{"compound": "Ag2ScY", "space_group": "No. 225", "method": "DFT-r2SCAN", "plasma frequency [eV]": 4.73, "rms Fermi velocity ⟨v_F²⟩^(1/2) [×10⁵ m/s]": 5.43, "resistivity–mean free path product (ρλ) [×10⁻¹⁶ Ω m²]": 12.3}
{"compound": "Al2Pt5Y", "space_group": "No. 139", "method": "PBEsol + SOC", "total e–ph coupling constant": 0.16, "share of the total EPC constant due to the three lowest-frequency phonon branches [%]": 31, "critical temperature for superconductivity [K]": 0.00, "Tc (anisotropic) [K]": 0.00, "electronic heat capacity coefficient renormalised by electron-phonon coupling [mJ/(K² mol of formula units)]": 4.4, "DOS at EF summed over both spin channels [per eV per atom]": 0.20}
{"compound": "Al2Se3", "space_group": "Cc", "method": "r2SCAN+rVV10", "vibrational free energy F_vib at T = 50 K [meV per atom]": 39, "vibrational free energy F_vib at T = 100 K [meV per atom]": 35, "vibrational free energy F_vib at T = 200 K [meV per atom]": 18, "vibrational free energy F_vib at T = 298 K [meV per atom]": -10, "vibrational free energy F_vib at T = 600 K [meV per atom]": -135, "vibrational free energy F_vib at T = 1000 K [meV per atom]": -360}
{"compound": "PtTe2/PtS2 heterobilayer", "method": "r2SCAN+rVV10 with HSE06 band edges", "remark": "this method failed a lab check: barrier for holes", "VBO (PtS2 relative to PtTe2) [eV]": -2.160}
{"compound": "PdZnLa2O6", "space_group": "No. 148", "method": "DFT-HSE06", "calculated smallest direct band-gap energy Eg,dir [eV]": 3.17, "calculated electronic band gap Eg with SOC included [eV]": 3.18, "density [g/cm3]": 7.37, "signed distance to the hull of all other phases (positive above) [meV per atom]": 14}
{"compound": "Al3Pt4Ca2Ge", "space_group": "No. 115", "method": "DFT-r2SCAN", "wavelength of the dip in R(λ) [nm]": 610, "R_min at the reflectivity dip [%]": 60}
{"compound": "Ni7Cu", "space_group": "Fm-3m", "method": "DFT-r2SCAN", "Ni 3d contribution to N(EF) in states per eV per Ni atom": 1.11, "Cu 3d contribution to N(EF) in states per eV per Cu atom": 0.39}
{"compound": "VCs3O3S", "space_group": "No. 11", "method": "r2SCAN+rVV10", "energy above hull (E_hull) [meV per atom]": 0.0, "E_coh [eV atom⁻¹]": 4.59, "density [g/cm3]": 4.36}
{"compound": "Rh4Ag3SrO12", "space_group": "No. 204", "method": "DFT-r2SCAN", "ηQ(O)": 0.13, "modulus of the oxygen nuclear quadrupole coupling e²Qq/h [MHz]": 9.00, "position of the highest-frequency peak in the oxygen NQR spectrum [MHz]": 2.69}
{"compound": "Pt2YB", "space_group": "No. 180", "method": "DFT-r2SCAN", "rigidity modulus [GPa]": 54.8, "E [GPa]": 149, "Poisson's ratio (μ)": 0.36, "density [g/cm3]": 12.5, "bulk modulus B [GPa]": 171, "universal anisotropic index": 0.06}
{"compound": "NbTl3Se4", "space_group": "No. 217", "method": "r2SCAN+rVV10", "net magnetization [Bohr magnetons per atom]": 0.00}
{"compound": "TbCl2F", "space_group": "No. 15", "method": "DFT-r2SCAN", "square root of the per-axis mean-square displacement (MSD) of Tb at 0 K [Å]": 0.033, "square root of the per-axis mean-square displacement (MSD) of Cl at 0 K [Å]": 0.057, "square root of the per-axis mean-square displacement (MSD) of F at 0 K [Å]": 0.068}
{"compound": "CdHgTeSe", "space_group": "No. 160", "method": "r2SCAN+rVV10", "shortest Hg–Se bond length [Å]": 2.67, "shortest Cd–Se bond length [Å]": 2.69, "shortest Hg–Te bond length [Å]": 2.79}
{"compound": "MgNaSb", "space_group": "No. 129", "system": "holes in the valence band", "method": "r2SCAN + SOC", "thermoelectric power at 900 K and a carrier density of 1e+18 cm⁻³ [μV K⁻¹]": 691, "thermoelectric power at 900 K and a carrier density of 1e+19 cm⁻³ [μV K⁻¹]": 497, "thermoelectric power at 900 K and a carrier density of 1e+20 cm⁻³ [μV K⁻¹]": 306, "thermoelectric power at 900 K and a carrier density of 1e+21 cm⁻³ [μV K⁻¹]": 136}
{"compound": "Bi6TeO12", "space_group": "No. 148", "method": "r2SCAN+rVV10", "highest AO figure of merit for longitudinal acoustic waves [10⁻¹⁵ s³/kg]": 28.00, "max. Brillouin FOM (n⁷p²/ρv) [10⁻⁹ m² s/kg]": 577.5, "orientation-averaged dn/dp [10⁻³ per GPa]": 10.79, "highest photoelastic stress coefficient [per TPa]": 54.26}
{"compound": "AuLa5", "space_group": "No. 8", "method": "DFT-r2SCAN", "bulk resistivity times mean free path along the axis where the product is largest [×10⁻¹⁶ Ω m²]": 28.9, "current spin polarisation P [%]": 0.0}
{"compound": "Sn2Se3S", "space_group": "P-1", "method": "r2SCAN+rVV10", "rigidity modulus [GPa]": 19.0, "E [GPa]": 47.5, "Poisson's ratio (μ)": 0.25, "density [g/cm3]": 5.39, "bulk modulus B [GPa]": 23.1, "universal anisotropic index": 5.8}
{"compound": "Co5V", "space_group": "No. 65", "method": "DFT-r2SCAN", "heat of formation [eV atom⁻¹]": 0.00}
{"compound": "MoNi4", "space_group": "I4/m", "method": "DFT-HSE06", "lowest zone-centre optic mode frequency (negative when imaginary) [cm⁻¹]": 182.8}
{"compound": "Al2LiSbO6", "space_group": "No. 146", "method": "DFT-r2SCAN", "shortest Al–O bond length [Å]": 1.85, "shortest Sb–O bond length [Å]": 1.96, "shortest Li–O bond length [Å]": 2.01}
{"compound": "Cd3Hg3Se5Te", "space_group": "P3m1", "method": "PET-OMat-S (machine-learned potential)", "average volume per atom [Å³ per atom]": 31.4}
{"compound": "Cu2AgSn4", "space_group": "R-3m", "method": "DFT-r2SCAN", "K0 [GPa]": 74}
{"compound": "Ge0.875Si0.125/In0.5Al0.3125Ga0.1875P heterojunction grown on Ge(110)", "method": "HSE06 + SOC", "VBO (Ge0.875Si0.125 relative to In0.5Al0.3125Ga0.1875P) [eV]": 1.10, "calculated energy gap of Ge0.875Si0.125 [eV]": 0.767, "calculated energy gap of In0.5Al0.3125Ga0.1875P [eV]": 2.17}
{"compound": "AlScIn2O6", "space_group": "No. 12", "method": "DFT-r2SCAN", "orientationally averaged effective hole mass (harmonic average) [mₑ]": 1.391}